Computed values

Ga3InAs3Sb (Pm) by PET-OMat-S (machine-learned potential) => wavenumber of the lowest-lying optical phonon at the Brillouin zone centre (negative if imaginary) 37.90 1/cm
Cr2InGaO8 (Imm2) by SevenNet-l3i5 (machine-learned potential) => wavenumber of the lowest-lying optical phonon at the Brillouin zone centre (negative if imaginary) -143.9 1/cm
NiMnTiHf (P4mm) by PBEsol => wavenumber of the lowest-lying optical phonon at the Brillouin zone centre (negative if imaginary) 111.3 1/cm
open-framework Si (Si24) (Cmcm) by LDA => wavenumber of the lowest-lying optical phonon at the Brillouin zone centre (negative if imaginary) 54.23 1/cm